crystal & symmetry & functional & remark & result \\
\hline
HfSn$_2$GeSi$_2$N$_8$ & #6 & DFT (LDA) & - & volume of the conventional unit cell 186.6 Å³; number of atoms in the cell 14; volume per atom 13.33 Å³ \\
Al$_7$Ni$_2$Mn$_7$ & #25 & DFT (r2SCAN) & - & cell volume (Z = 1) 213.6 Å³ \\
MoLuO$_4$ & #15 & r²SCANh & - & cell volume V (24 atoms) 280.1 Å³; volume per atom 11.67 Å³ \\
NbTiC$_2$ & #166 & DFT-PBE & - & volume of the unit cell (hexagonal axes) 129.5 Å³; number of formula units Z 3 \\
PbHg$_4$SiP$_4$ & #38 & PET-OMAD-S (machine-learned potential) & doubtful: the cell's symmetry or starting geometry may have kept it from a lower structure & cell volume V 461.0 Å³; number of formula units Z 2; volume per atom 23.05 Å³ \\
Zn$_2$Mg$_3$O$_5$ & #139 & DFT (r2SCAN) & - & volume of the conventional unit cell 189.6 Å³; number of atoms in the cell 20 \\
Al$_3$AgY$_4$ & #139 & hybrid DFT (HSE06) & - & unit cell volume 380.2 Å³; number of formula units Z 2 \\
Mg2CdTeS2 & Cmc21 & r²SCAN+rVV10 & - & volume of the conventional unit cell (24 atoms) 630.0 Å³ \\
TaGdO$_3$ & #4 & DFT (r2SCAN) & - & unit cell volume (20 atoms) 259.0 Å³ \\
Sr3As4 & Fdd2 & hybrid DFT (HSE06) & - & unit-cell volume (Z = 8) 1610 Å³ \\
MoTi$_2$Te$_2$S$_4$ & #166 & r²SCAN+rVV10 & - & cell volume V (hexagonal axes, 54 atoms) 1158 Å³; volume per atom 21.45 Å³ \\
AuCuSnBi & P3m1 & DFT (r2SCAN) & - & unit cell volume 88.85 Å³; number of formula units Z 1 \\
Cd$_5$Se$_4$S & #44 & r²SCAN+rVV10 & - & unit cell volume 553.6 Å³; number of atoms in the cell 20 \\
In$_2$Ca & #227 & DFT (r2SCAN) & - & conventional cell volume (24 atoms) 646.6 Å³ \\
Al4PSb3 & P3m1 & DFT (r2SCAN) & - & unit cell volume 216.6 Å³; number of formula units Z 1 \\
OsPb$_2$O$_6$ & #225 & DFT (r2SCAN) & - & conventional cell volume (36 atoms) 496.1 Å³ \\